According to DFT-PBEsol, Ba2Pd3P3 (Immm) has a cell volume of 639.6 Å³ and a number of formula units Z of 4.
At the LDA+U level, cubic perovskite RbUO3 shows a unit-cell volume (5 atoms) of 81.00 Å³.
At the BEEF-vdW level, Sc3Al2N5 (R-3m) shows a unit-cell volume (hexagonal axes) of 309.3 Å³ and a number of atoms in the cell of 30.
According to r2SCAN+U, CsAlMo2O8 (P-3m1) has a volume of the unit cell (12 atoms) of 217.7 Å³.
According to GAM, Rb2TiCl4Br2 (I4/mmm) has a volume of the conventional unit cell of 554.6 Å³ and a number of formula units Z of 2.
At the DFT-r2SCAN level, TiAgB (P-3m1) shows a unit cell volume of 78.78 Å³ and a number of atoms in the cell of 6.
According to DFT-PBE, ZrAlN2 (P-3m1) has a conventional cell volume (Z = 1) of 42.49 Å³ and a volume per atom of 10.62 Å³.
At the BLYP+D3(BJ) level, Ba2MgS2I2 (I4/mmm) shows a unit cell volume of 441.9 Å³ and a number of atoms in the cell of 14.
At the WC level, SnPtO4 (Fdd2) shows a volume of the unit cell of 552.7 Å³ and a number of atoms in the cell of 48.
At the DFT-r2SCAN level, CuBSe2 (Pna2_1) shows a conventional cell volume of 271.2 Å³, a number of formula units Z of 4 and a volume per atom of 16.95 Å³.
According to PET-MAD-S 1.6 (machine-learned potential), HfZrN2 (P-6m2) has a unit cell volume of 47.09 Å³ and a number of atoms in the cell of 4.
At the r2SCAN+D3(BJ) level, SrZnAsI (R-3m) shows a cell volume V (hexagonal axes) of 707.9 Å³, a number of atoms in the cell of 24 and a volume per atom of 29.49 Å³.